First-principles data

tetragonal Sr<sub>2</sub>Bi<sub>2</sub>Ti<sub>2</sub>OF<sub>2</sub> (I4/mmm, tetragonal), neutral Sr-site vacancy, Sr-rich by r2SCAN meta-GGA => formation energy 3.4 eV
monoclinic Ti<sub>2</sub>Pt<sub>2</sub>S<sub>3</sub>Se<sub>5</sub> (Pm, monoclinic), neutral S-site vacancy (site 1 of 3), 24-atom cell, from the pure elements by BEEF-vdW (remark: doubtful: it includes the strain energy of another functional's geometry) => formation energy 2.7 eV
orthorhombic Sc<sub>2</sub>TeSe<sub>2</sub> (Immm, orthorhombic), neutral Sc-site vacancy, Sc-rich by r²SCAN+rVV10 => formation energy 6.3 eV
orthorhombic BaZn<sub>5</sub> (Cmcm, orthorhombic), neutral Ba-site vacancy, Ba-rich by r2SCAN meta-GGA => formation energy 2.5 eV
Mg4La2IrCu (Amm2), neutral O interstitial, 24-atom cell, from the pure elements by r²SCAN+D3(BJ) (remark: doubtful: it includes the strain energy of another functional's geometry) => formation energy -5.1 eV
orthorhombic Zn<sub>4</sub>Se<sub>3</sub>Te (Amm2, orthorhombic), neutral Zn-site vacancy (next to 4 Se), 32-atom cell, from the pure elements by HSE06 hybrid DFT (remark: doubtful: it includes the strain energy of another functional's geometry) => formation energy 4.0 eV
Ba2Pd3AuSn4 (P-4m2), neutral Sn vacancy (site 1 of 3), 30-atom cell, from the pure elements by r²SCAN+D3(BJ) => formation energy 2.0 eV
hexagonal Mg<sub>3</sub>Y<sub>3</sub>Au<sub>2</sub>Ga (P-62m, hexagonal), neutral Y-site vacancy, 27-atom cell, from the pure elements by rev-vdW-DF2 (remark: doubtful: it includes the strain energy of another functional's geometry) => formation energy 2.7 eV